Q: What does r²SCAN give for tetragonal intermetallic Hf<sub>2</sub>MnZn (No. 123)?
A: The net spin moment is 0.45 μ_B/atom.